At the r²SCAN+rVV10 level, Rb2(OH)Br (P21/m) shows a cell volume V of 254.6 Å³, a number of atoms in the cell of 10 and a volume per atom of 25.46 Å³. According to SevenNet-l3i5 (machine-learned potential), LaLuO₃ (lanthanum lutetium oxide) (P6̄m2) has a unit cell volume of 99.28 Å³ and a number of formula units Z of 1. At the r²SCAN+SOC level, GaCuGe (P4/nmm) shows a cell volume (Z = 2) of 98.09 Å³. According to DFT (r2SCAN), RhAgF₆ (P1̄) has a conventional cell volume of 107.6 Å³ and a number of formula units Z of 1. According to DFT (r2SCAN), NaCs₂AsCl₆ (Fm3̄m) has a cell volume V (40 atoms) of 1160 Å³. At the DFT (r2SCAN) level, TiCu₂Ag₂Se₄ (I4̄2m) shows a unit cell volume (18 atoms) of 403.7 Å³. According to DFT (r2SCAN), ZnRuLu₂ (P4/mmm) has a unit cell volume of 78.20 Å³ and a number of atoms in the cell of 4. According to DFT (r2SCAN), Ta4Nb2V (Cmmm) has a cell volume V of 247.3 Å³ and a number of formula units Z of 2.